Calculated properties

rhombohedral iron silicide (Fe6Si) [R-3m], spin-restricted by RPA@PBEsol (remark: doubtful: it includes the strain energy of another functional's geometry) -> ΔE relative to the FM-initialized calculation 456.2 meV per Fe atom